According to r2SCAN+U, Ni$_{3}$MoO$_{4}$(TeO$_{3}$)$_{2}$ (space group P2$_{1}$2$_{1}$2$_{1}$) has a main component V$_{zz}$ of the EFG tensor at Mo of 9.18 ×10²¹ V/m², a Mo-site field-gradient asymmetry parameter of 0.51, a Mo NQCC (absolute value) of 4.88 MHz and a highest NQR transition frequency for Mo of 1.40 MHz.

According to DFT-r2SCAN, Y$_{4}$PtZn (space group F-43m) has an imaginary part of the interband dielectric function at 0.5 eV of 62, an imaginary part of the interband dielectric function at 0.75 eV of 38, an imaginary part of the interband dielectric function at 1 eV of 29, an imaginary part of the interband dielectric function at 1.25 eV of 26, an imaginary part of the interband dielectric function at 1.5 eV of 22 and an imaginary part of the interband dielectric function at 2 eV of 21.

At the r2SCAN+rVV10 level, Tl$_{2}$ZrSeS$_{2}$ (space group P2$_{1}$/m) shows a theoretical smallest direct gap of 0.82 eV and a theoretical E$_{g}$ (with SOC) of 0.80 eV.

According to DFT-r2SCAN, MAX-phase Hf$_{2}$GeC has a compression modulus of 165 GPa.

According to DFT-r2SCAN, Zr$_{2}$Pt$_{2}$AlSb (space group I-42d) (300 K) has a frequency at 50% cumulative lattice thermal conductivity for 100 nm grains of 70 cm-1 and a frequency at 90% cumulative lattice thermal conductivity for 100 nm grains of 138 cm-1.

At the PET-OMat-S (machine-learned potential) level, TiMoGeSi$_{3}$ (space group C2) shows a lowest ω$_{opt}$(Γ) (< 0 if imaginary) of 151.2 cm-1.

At the r2SCAN with HSE06 band edges level, Ni$_{3}$Pt on ZrO$_{2}$ (remark: a learned potential made the glass; doubtful) shows a p-type barrier height of 3.352 eV.

According to DFT-r2SCAN, MnZn (space group P4/nmm) has a CIELAB lightness L* of 74, a redness (a*) of 4, a b* value of -3 and a CIE 1976 a,b chroma of 5.

According to r2SCAN + SOC, Mo$_{3}$Al$_{8}$ (space group C2/m) (remark: The undoped crystal's own electrons and holes change the coefficient by 10 μV/K or more up to 10²⁰ per cm³ at 300 K, up to 10²¹ at 600 K and up to 10²¹ at 900 K, and the second set's often at heavier doping and lower temperature too. Those values, of which some even have their sign reversed, hang on the overlap, and on giving electrons and holes the same relaxation time. HSE06 gives these bands a gap of 0.18 eV) has a Seebeck coefficient α at room temperature without doping of -23 μV/K, a Seebeck coefficient α at 600 K without doping of -44 μV/K and a Seebeck coefficient α at 900 K without doping of -58 μV/K.

At the DFT-HSE06 level, a F dopant on a S site in Sb$_{8}$Se$_{3}$S$_{9}$ (space group P-1) (2i site at (0.06, 0.06, 0.38)) (remark: further charges may be stable) shows a transition level ε(-1/+1) measured from the VBM of 1.33 eV and a transition level ε(-1/+1) measured down from the CBM of 0.35 eV.

According to DFT-HSE06, CsCl-type TiRu has a lattice parameter a of 3.057 Å. In experiments on it, a = 3.06 Å (CsCl type).

At the DFT-r2SCAN level, recoil-free γ-ray resonance absorption by neptunium-237 in Rb$_{2}$BaNpO$_{5}$ (space group Immm) shows an isomeric shift of Np referred to NpAl$_{2}$ of -62 mm/s.

At the r2SCAN+rVV10 level, P63mc ZnO(11-20) on Fm-3m LiBr(100) shows a W$_{sep}$ of 1.22 J/m^2, a shortest interfacial contact distance of 1.90 Å and an interface dipole potential step ΔV of 0.0578 eV.

At the r2SCAN+rVV10 level, Tl$_{2}$SrInI$_{6}$ (space group R3) shows a m$_{h}$* (ab plane) of 7.0 m0 and a m$_{h}$* along c of 8.1 m0.

According to r2SCAN+U, Ba$_{3}$CrNb$_{2}$O$_{9}$ (space group P-3m1) has a compression modulus of 174 GPa.

According to r2SCAN+D3(BJ), InGaAlBP$_{4}$ (space group I-4) has an atomic volume of 18.8 A^3/atom.

According to HSE06 with independent particles, at long wavelengths, Cu$_{2}$SiTe$_{2}$Se (space group Cmc2$_{1}$) has a long-wavelength birefringence in the independent-particle approximation with HSE06 bands of 0.205 and a static refractive index (HSE06, independent-particle approximation) of 3.07.

At the r2SCAN+rVV10 level, amorphous 50ZrO$_{2}$·30TiO$_{2}$·20PbO (remark: a learned potential made the glass) shows a harmonic specific heat at 100 K of 0.174 J/g·K, a harmonic specific heat at 150 K of 0.261 J/g·K, a harmonic specific heat at 200 K of 0.328 J/g·K, a harmonic specific heat at 250 K of 0.377 J/g·K, a harmonic specific heat at room temperature of 0.413 J/g·K and a harmonic specific heat at 400 K of 0.457 J/g·K.

According to vdW-DF2, a P dopant on an O site (4-fold site) in Ba$_{4}$Ta$_{2}$O$_{9}$ (space group P6$_{3}$/m) (site fraction 1/18) has a total magnetization of the cell of 1 Bohr magnetons.

At the DFT-r2SCAN level, Ba$_{2}$RhPt$_{3}$In$_{4}$ (space group P-4m2) shows a bulk modulus of elasticity of 79.5 GPa.

According to DFT-r2SCAN, CaAu$_{2}$In$_{3}$ (space group Pmc2$_{1}$) has a real dielectric function ε$_{1}$(633 nm) of -17 and an imaginary permittivity ε″ at 633 nm of 22.

At the r2SCAN+rVV10 shifted to the HSE06 gap level, PtAuCl$_{4}$ (space group P-1) shows a n (λ = 589 nm, E at 12° to c) of 1.14, a refractive index (589 nm, nearly ⊥ bc plane) of 1.91 and a real part of the refractive index at 589 nm with the electric field 7° off the b axis of 2.29.

At the r2SCAN+rVV10 level, K$_{3}$ZrS$_{3}$ (space group C2/m) shows an energy spacing of the two uppermost valence bands of 2.91 eV.

At the HSE06+D3(BJ) level, SrAs$_{4}$O$_{6}$Br$_{2}$ (space group I4/mmm) shows an E$_{f}$ of -1.14 eV/atom.